HSE06 + SOC predicts that free carriers (electrons) in CaS<sub>3</sub>O<sub>10</sub> (P2<sub>1</sub>/c, #14) has a S at carrier concentration 1e+18 cm⁻³ and T = 900 K of -627 uV/K, a S at carrier concentration 1e+19 cm⁻³ and T = 900 K of -429 uV/K, a S at carrier concentration 1e+20 cm⁻³ and T = 900 K of -235 uV/K and a S at carrier concentration 1e+21 cm⁻³ and T = 900 K of -62 uV/K.
r²SCAN + SOC gives p-type conduction in LiBrO<sub>4</sub>·3H<sub>2</sub>O (P6<sub>3</sub>mc, #186) a S at carrier concentration 1e+18 cm⁻³ and T = 900 K of 827 uV/K, a S at carrier concentration 1e+19 cm⁻³ and T = 900 K of 629 uV/K, a S at carrier concentration 1e+20 cm⁻³ and T = 900 K of 431 uV/K and a S at carrier concentration 1e+21 cm⁻³ and T = 900 K of 236 uV/K.
HSE06 + SOC predicts that p-type conduction in MgTeO<sub>3</sub> (magnesium tellurite) (Pnma, #62) has a S at carrier concentration 1e+18 cm⁻³ and T = 900 K of 800 uV/K, a S at carrier concentration 1e+19 cm⁻³ and T = 900 K of 602 uV/K, a S at carrier concentration 1e+20 cm⁻³ and T = 900 K of 403 uV/K and a S at carrier concentration 1e+21 cm⁻³ and T = 900 K of 206 uV/K.
r²SCAN + SOC predicts that p-type conduction in La<sub>3</sub>SiN<sub>4</sub>F (Pnma, #62) has a S at carrier concentration 1e+18 cm⁻³ and T = 900 K of 742 uV/K, a S at carrier concentration 1e+19 cm⁻³ and T = 900 K of 543 uV/K, a S at carrier concentration 1e+20 cm⁻³ and T = 900 K of 345 uV/K and a S at carrier concentration 1e+21 cm⁻³ and T = 900 K of 143 uV/K.
HSE06 + SOC gives holes in MgCdTe2 (I-42d) a S at carrier concentration 1e+18 cm⁻³ and T = 900 K of 659 uV/K, a S at carrier concentration 1e+19 cm⁻³ and T = 900 K of 461 uV/K, a S at carrier concentration 1e+20 cm⁻³ and T = 900 K of 268 uV/K and a S at carrier concentration 1e+21 cm⁻³ and T = 900 K of 109 uV/K.
HSE06 + SOC gives electrons in CsGa7 (R-3m) a S at carrier concentration 1e+18 cm⁻³ and T = 900 K of -48 uV/K, a S at carrier concentration 1e+19 cm⁻³ and T = 900 K of -48 uV/K, a S at carrier concentration 1e+20 cm⁻³ and T = 900 K of -48 uV/K and a S at carrier concentration 1e+21 cm⁻³ and T = 900 K of -36 uV/K.
r²SCAN + SOC gives p-type conduction in C<sub>2</sub>H<sub>3</sub>CuN<sub>4</sub>S (P2<sub>1</sub>/c, #14) (remark: The holes are so heavy that they may hop rather than move in bands, which the calculation assumes) a S at carrier concentration 1e+18 cm⁻³ and T = 900 K of 876 uV/K, a S at carrier concentration 1e+19 cm⁻³ and T = 900 K of 678 uV/K, a S at carrier concentration 1e+20 cm⁻³ and T = 900 K of 479 uV/K and a S at carrier concentration 1e+21 cm⁻³ and T = 900 K of 280 uV/K.
HSE06 + SOC predicts that electrons in Na2MgB4N4H20 (I41/a) has a S at carrier concentration 1e+18 cm⁻³ and T = 900 K of -659 uV/K, a S at carrier concentration 1e+19 cm⁻³ and T = 900 K of -461 uV/K, a S at carrier concentration 1e+20 cm⁻³ and T = 900 K of -266 uV/K and a S at carrier concentration 1e+21 cm⁻³ and T = 900 K of -86 uV/K.
HSE06 + SOC predicts that p-type conduction in LaCaON (P4/mmm, #123) has a S at carrier concentration 1e+18 cm⁻³ and T = 900 K of 533 uV/K, a S at carrier concentration 1e+19 cm⁻³ and T = 900 K of 452 uV/K, a S at carrier concentration 1e+20 cm⁻³ and T = 900 K of 267 uV/K and a S at carrier concentration 1e+21 cm⁻³ and T = 900 K of 134 uV/K.
r²SCAN + SOC gives holes in Sr3Bi2 (R-3) (remark: The undoped crystal's own electrons and holes change the coefficient by 10 μV/K or more up to 10¹⁸ per cm³ at 300 K, up to 10¹⁹ at 600 K and up to 10¹⁹ at 900 K, and the second set's often at heavier doping and lower temperature too. Those values hang on the gap, and on giving electrons and holes the same relaxation time. r2SCAN usually makes a gap too narrow. HSE06 gives these bands a gap of 0.25 eV) a S at carrier concentration 1e+18 cm⁻³ and T = 900 K of 104 uV/K, a S at carrier concentration 1e+19 cm⁻³ and T = 900 K of 136 uV/K, a S at carrier concentration 1e+20 cm⁻³ and T = 900 K of 125 uV/K and a S at carrier concentration 1e+21 cm⁻³ and T = 900 K of 15 uV/K.
HSE06 predicts that p-type conduction in ErLiO<sub>2</sub> (I4<sub>1</sub>/amd, #141) has a S at carrier concentration 1e+18 cm⁻³ and T = 900 K of 838 uV/K, a S at carrier concentration 1e+19 cm⁻³ and T = 900 K of 640 uV/K, a S at carrier concentration 1e+20 cm⁻³ and T = 900 K of 441 uV/K and a S at carrier concentration 1e+21 cm⁻³ and T = 900 K of 243 uV/K.
r²SCAN + SOC gives p-type conduction in erniggliite (SnTl<sub>2</sub>As<sub>2</sub>S<sub>6</sub>) (remark: The undoped crystal's own electrons and holes change the coefficient by 10 μV/K or more up to 10¹⁸ per cm³ at 900 K, and the second set's often at heavier doping and lower temperature too. Those values hang on the gap, and on giving electrons and holes the same relaxation time. r2SCAN usually makes a gap too narrow. HSE06 gives these bands a gap of 1.64 eV) a S at carrier concentration 1e+18 cm⁻³ and T = 900 K of 762 uV/K, a S at carrier concentration 1e+19 cm⁻³ and T = 900 K of 598 uV/K, a S at carrier concentration 1e+20 cm⁻³ and T = 900 K of 400 uV/K and a S at carrier concentration 1e+21 cm⁻³ and T = 900 K of 204 uV/K.
HSE06 + SOC predicts that electrons in Sr2BiAlS5 (Cmc21) has a S at carrier concentration 1e+18 cm⁻³ and T = 900 K of -670 uV/K, a S at carrier concentration 1e+19 cm⁻³ and T = 900 K of -472 uV/K, a S at carrier concentration 1e+20 cm⁻³ and T = 900 K of -274 uV/K and a S at carrier concentration 1e+21 cm⁻³ and T = 900 K of -80 uV/K.
HSE06 + SOC predicts that p-type conduction in La<sub>2</sub>Be<sub>2</sub>O<sub>5</sub> (lanthanum beryllate) (C2/c, #15) has a S at carrier concentration 1e+18 cm⁻³ and T = 900 K of 771 uV/K, a S at carrier concentration 1e+19 cm⁻³ and T = 900 K of 573 uV/K, a S at carrier concentration 1e+20 cm⁻³ and T = 900 K of 376 uV/K and a S at carrier concentration 1e+21 cm⁻³ and T = 900 K of 188 uV/K.
HSE06 + SOC gives p-type conduction in NASICON-type SrTi<sub>4</sub>P<sub>6</sub>O<sub>24</sub> (remark: The holes are so heavy that they may hop rather than move in bands, which the calculation assumes) a S at carrier concentration 1e+18 cm⁻³ and T = 900 K of 840 uV/K, a S at carrier concentration 1e+19 cm⁻³ and T = 900 K of 641 uV/K, a S at carrier concentration 1e+20 cm⁻³ and T = 900 K of 443 uV/K and a S at carrier concentration 1e+21 cm⁻³ and T = 900 K of 243 uV/K.
r²SCAN + SOC gives free carriers (electrons) in SrSb<sub>2</sub> (P2<sub>1</sub>/m, #11) (remark: The undoped crystal's own electrons and holes change the coefficient by 10 μV/K or more up to 10¹⁹ per cm³ at 300 K, up to 10²⁰ at 600 K and up to 10²⁰ at 900 K, and the second set's often at heavier doping and lower temperature too. Those values hang on the gap, and on giving electrons and holes the same relaxation time. r2SCAN usually makes a gap too narrow. HSE06 gives these bands a gap of 0.07 eV) a S at carrier concentration 1e+18 cm⁻³ and T = 900 K of -52 uV/K, a S at carrier concentration 1e+19 cm⁻³ and T = 900 K of -59 uV/K, a S at carrier concentration 1e+20 cm⁻³ and T = 900 K of -121 uV/K and a S at carrier concentration 1e+21 cm⁻³ and T = 900 K of -138 uV/K.
HSE06 + SOC predicts that free carriers (electrons) in BiKO<sub>2</sub> (C2/c, #15) has a S at carrier concentration 1e+18 cm⁻³ and T = 900 K of -589 uV/K, a S at carrier concentration 1e+19 cm⁻³ and T = 900 K of -392 uV/K, a S at carrier concentration 1e+20 cm⁻³ and T = 900 K of -202 uV/K and a S at carrier concentration 1e+21 cm⁻³ and T = 900 K of -66 uV/K.
r²SCAN + SOC gives free carriers (electrons) in HfTiO<sub>4</sub> (hafnium titanate) (P2/c, #13) a S at carrier concentration 1e+18 cm⁻³ and T = 900 K of -841 uV/K, a S at carrier concentration 1e+19 cm⁻³ and T = 900 K of -643 uV/K, a S at carrier concentration 1e+20 cm⁻³ and T = 900 K of -445 uV/K and a S at carrier concentration 1e+21 cm⁻³ and T = 900 K of -248 uV/K.
r²SCAN + SOC predicts that p-type conduction in ilmenite cadmium metastannate has a S at carrier concentration 1e+18 cm⁻³ and T = 900 K of 915 uV/K, a S at carrier concentration 1e+19 cm⁻³ and T = 900 K of 717 uV/K, a S at carrier concentration 1e+20 cm⁻³ and T = 900 K of 519 uV/K and a S at carrier concentration 1e+21 cm⁻³ and T = 900 K of 321 uV/K.
HSE06 predicts that free carriers (electrons) in Ruddlesden–Popper TiPrNaO<sub>4</sub> has a S at carrier concentration 1e+18 cm⁻³ and T = 900 K of -656 uV/K, a S at carrier concentration 1e+19 cm⁻³ and T = 900 K of -458 uV/K, a S at carrier concentration 1e+20 cm⁻³ and T = 900 K of -260 uV/K and a S at carrier concentration 1e+21 cm⁻³ and T = 900 K of -77 uV/K.
HSE06 + SOC predicts that electrons in SrVO2(PO4) (P21/c) (remark: The electrons are so heavy that they may hop rather than move in bands, which the calculation assumes) has a S at carrier concentration 1e+18 cm⁻³ and T = 900 K of -805 uV/K, a S at carrier concentration 1e+19 cm⁻³ and T = 900 K of -606 uV/K, a S at carrier concentration 1e+20 cm⁻³ and T = 900 K of -408 uV/K and a S at carrier concentration 1e+21 cm⁻³ and T = 900 K of -208 uV/K.
HSE06 + SOC predicts that p-type conduction in Bi<sub>2</sub>O<sub>2</sub>S (bismuth oxysulfide) (P-3m1, #164) has a S at carrier concentration 1e+18 cm⁻³ and T = 900 K of 766 uV/K, a S at carrier concentration 1e+19 cm⁻³ and T = 900 K of 568 uV/K, a S at carrier concentration 1e+20 cm⁻³ and T = 900 K of 371 uV/K and a S at carrier concentration 1e+21 cm⁻³ and T = 900 K of 185 uV/K.
HSE06 + SOC predicts that holes in CaRh2O4 (Pnma) (remark: The holes are so heavy that they may hop rather than move in bands, which the calculation assumes) has a S at carrier concentration 1e+18 cm⁻³ and T = 900 K of 854 uV/K, a S at carrier concentration 1e+19 cm⁻³ and T = 900 K of 656 uV/K, a S at carrier concentration 1e+20 cm⁻³ and T = 900 K of 457 uV/K and a S at carrier concentration 1e+21 cm⁻³ and T = 900 K of 258 uV/K.
HSE06 + SOC gives free carriers (electrons) in Al<sub>7</sub>BN<sub>8</sub> (Cm, #8) a S at carrier concentration 1e+18 cm⁻³ and T = 900 K of -553 uV/K, a S at carrier concentration 1e+19 cm⁻³ and T = 900 K of -357 uV/K, a S at carrier concentration 1e+20 cm⁻³ and T = 900 K of -176 uV/K and a S at carrier concentration 1e+21 cm⁻³ and T = 900 K of -69 uV/K.
r²SCAN + SOC gives electrons in LiBeP (P4/nmm) a S at carrier concentration 1e+18 cm⁻³ and T = 900 K of -560 uV/K, a S at carrier concentration 1e+19 cm⁻³ and T = 900 K of -365 uV/K, a S at carrier concentration 1e+20 cm⁻³ and T = 900 K of -201 uV/K and a S at carrier concentration 1e+21 cm⁻³ and T = 900 K of -139 uV/K.
r²SCAN + SOC predicts that electrons in Mg2ZnWN4 (I-42m) has a S at carrier concentration 1e+18 cm⁻³ and T = 900 K of -606 uV/K, a S at carrier concentration 1e+19 cm⁻³ and T = 900 K of -408 uV/K, a S at carrier concentration 1e+20 cm⁻³ and T = 900 K of -216 uV/K and a S at carrier concentration 1e+21 cm⁻³ and T = 900 K of -69 uV/K.
HSE06 + SOC gives free carriers (electrons) in Ca<sub>4</sub>SiN<sub>4</sub> (P2<sub>1</sub>/c, #14) a S at carrier concentration 1e+18 cm⁻³ and T = 900 K of -557 uV/K, a S at carrier concentration 1e+19 cm⁻³ and T = 900 K of -360 uV/K and a S at carrier concentration 1e+20 cm⁻³ and T = 900 K of -176 uV/K.
HSE06 + SOC predicts that p-type conduction in SrCl<sub>2</sub>·6H<sub>2</sub>O (P321, #150) has a S at carrier concentration 1e+18 cm⁻³ and T = 900 K of 792 uV/K, a S at carrier concentration 1e+19 cm⁻³ and T = 900 K of 594 uV/K, a S at carrier concentration 1e+20 cm⁻³ and T = 900 K of 396 uV/K and a S at carrier concentration 1e+21 cm⁻³ and T = 900 K of 196 uV/K.
HSE06 + SOC predicts that free carriers (electrons) in Y<sub>2</sub>Ba<sub>2</sub>O<sub>5</sub> (C2/m, #12) has a S at carrier concentration 1e+18 cm⁻³ and T = 900 K of -654 uV/K, a S at carrier concentration 1e+19 cm⁻³ and T = 900 K of -456 uV/K, a S at carrier concentration 1e+20 cm⁻³ and T = 900 K of -262 uV/K and a S at carrier concentration 1e+21 cm⁻³ and T = 900 K of -100 uV/K.
r²SCAN + SOC gives free carriers (electrons) in SnAg<sub>3</sub>P<sub>7</sub> (P2<sub>1</sub>/m, #11) (remark: The undoped crystal's own electrons and holes change the coefficient by 10 μV/K or more up to 10¹⁹ per cm³ at 900 K, and the second set's often at heavier doping and lower temperature too. Those values hang on the gap, and on giving electrons and holes the same relaxation time. r2SCAN usually makes a gap too narrow. HSE06 gives these bands a gap of 1.09 eV) a S at carrier concentration 1e+18 cm⁻³ and T = 900 K of -206 uV/K, a S at carrier concentration 1e+19 cm⁻³ and T = 900 K of -413 uV/K, a S at carrier concentration 1e+20 cm⁻³ and T = 900 K of -253 uV/K and a S at carrier concentration 1e+21 cm⁻³ and T = 900 K of -95 uV/K.
HSE06 + SOC predicts that holes in SnAs4Se7 (P-3m1) has a S at carrier concentration 1e+18 cm⁻³ and T = 900 K of -96 uV/K, a S at carrier concentration 1e+19 cm⁻³ and T = 900 K of 112 uV/K, a S at carrier concentration 1e+20 cm⁻³ and T = 900 K of 243 uV/K and a S at carrier concentration 1e+21 cm⁻³ and T = 900 K of 102 uV/K.
HSE06 + SOC gives free carriers (electrons) in cubic antiperovskite PbSr<sub>3</sub>O a S at carrier concentration 1e+18 cm⁻³ and T = 900 K of 40 uV/K, a S at carrier concentration 1e+19 cm⁻³ and T = 900 K of 10 uV/K and a S at carrier concentration 1e+20 cm⁻³ and T = 900 K of -122 uV/K.